Calculated properties

When amorphous Mo76Fe15N9 is calculated with r2SCAN (remark: a learned potential made the glass; some cells are partly ordered), the specific mass is 9.46 g/cm^3.
We ran r2SCAN+rVV10 on ordered MgPbAs₁.₅P₀.₅ [C2, No. 5] and found that its volumetric mass density is 5.30 g/cm^3, its E_compound − E_competing phases is 169 meV per atom and its energy of cohesion is 3.05 eV per atom.
We ran r2SCAN on half-Heusler HfPtGe and found that its volumetric mass density is 12.87 g/cm^3, its E_compound − E_competing phases is -245 meV per atom and its energy of cohesion is 6.41 eV per atom.
When As2 K1 Rh2 [I4/mmm, No. 139] is calculated with r2SCAN, the volumetric mass density is 6.11 g/cm^3, the E_compound − E_competing phases is -123 meV per atom, the energy of cohesion is 4.20 eV per atom and the electronic density of states at the Fermi level N(E_F) is 0.29 per eV per atom.
We ran r2SCAN+rVV10 on Mo2 Ta1 [I4/mmm, No. 139] and found that its volumetric mass density is 12.74 g/cm^3, its E_compound − E_competing phases is -7 meV per atom, its energy of cohesion is 6.97 eV per atom and its electronic density of states at the Fermi level N(E_F) is 0.37 per eV per atom.
When Co3 Fe3 Hf4 Mn2 [R-3m, No. 166] is calculated with PBEsol, the volumetric mass density is 12.08 g/cm^3, the average nearest-neighbour interatomic distance is 2.539 angstrom, the lattice parameter a is 4.871 angstrom and the lattice parameter c is 23.45 angstrom.
We ran r2SCAN+rVV10 on K2 O3 Sn2 [C2/m, No. 12] and found that its volumetric mass density is 4.23 g/cm^3, its E_compound − E_competing phases is -47 meV per atom and its energy of cohesion is 4.11 eV per atom. Measurements on K2 O3 Sn2 (rhombohedral, R-3m) find a density of 3.98 g/cm³.
When Sc3TaCo4 [P4/mmm] is calculated with r2SCAN, the volumetric mass density is 7.50 g/cm^3, the E_compound − E_competing phases is 12 meV per atom, the energy of cohesion is 5.16 eV per atom and the electronic density of states at the Fermi level N(E_F) is 0.41 per eV per atom.